Simulation summary

[r²SCAN] LaAl2CmO6 (Imm2): unit cell volume (20 atoms) = 215.0 Å³
[SevenNet-l3i5 (machine-learned potential)] orthorhombic MgSSc3 (Cmcm): cell volume = 432.3 Å³, number of formula units Z = 4
[DFT-LDA] monoclinic C3GeN8Sn2 (Pm): unit-cell volume = 134.5 Å³, number of formula units Z = 1
[r²SCAN] A15 V3Si (Pm-3n): volume of the conventional unit cell = 102.3 Å³, number of atoms in the cell = 8
[r²SCAN] orthorhombic GeOs (Pnma): cell volume = 118.8 Å³, number of atoms in the cell = 8
[r²SCAN] rhombohedral RbSSeYb (R3m): unit cell volume (hexagonal axes, 12 atoms) = 342.0 Å³
[Stillinger-Weber (force field)] Cd4S3Te (P3m1): unit-cell volume (8 atoms) = 215.0 Å³, volume per atom = 26.87 Å³
[HSE] tetragonal AlCu4Rh (P4/mmm): conventional cell volume = 75.21 Å³, number of formula units Z = 1
[r²SCAN+U] Sr2PbO4-type manganese(II) orthogermanate: unit-cell volume = 144.5 Å³, number of formula units Z = 2
[GGA-PBEsol] cubic AlCoMnPt (F-43m): volume of the unit cell (16 atoms) = 206.5 Å³
[GGA-PBEsol] orthorhombic CoGeNb (Pnma): unit cell volume = 164.7 Å³, number of atoms in the cell = 12, volume per atom = 13.73 Å³
[r²SCAN] monoclinic Cl6Cu3KRb2 (C2/m): cell volume = 925.7 Å³, number of formula units Z = 2, volume per atom = 38.57 Å³